Computed values

1. BiNa₄Pu₃S₈ (space group R3̄m), 300 K: r2SCAN meta-GGA median free path (heat carriers) 22 nm, median speed (heat carriers) 1.9 km/s, median lifetime (heat carriers) 11 ps
2. RhZnZr (space group Cmcm), (001) surface plane, outermost layer Zn, subsurface ZrRh and, on the other side, outermost layer ZrRh, subsurface Zn: r2SCAN meta-GGA mean surface energy 1.78 J/m², mean tensile surface stress averaged over directions 1.5 N/m